Simulation summary

## trigonal Ba₃Rh₅Ir (space group P-3m1)
r²SCAN results
largest atom-resolved magnetic moment: 0.42 μB
μ_0M_s: 0.09 T
abs((N_↑ − N_↓)/(N_↑ + N_↓)) at EF: 22 %
E(lowest non-FM order) − E(FM): 4 meV per magnetic atom

## monoclinic NiMn₂TcO₆ (space group P2₁/c)
r2SCAN+U results
density: 5.85 g/cm3
decomposition energy ΔEd (compound minus competing phases): 113 meV per atom
DOS at the Fermi level: 0.30 per eV per atom

## cubic MnMo₂O₄ (space group Fd-3m)
r2SCAN+U results
density: 5.87 g/cm3
decomposition energy ΔEd (compound minus competing phases): -39 meV per atom

## orthorhombic LiCu₃O₂ (space group Ibam)
GGA-PBE results
ΔEf: -0.8 eV per atom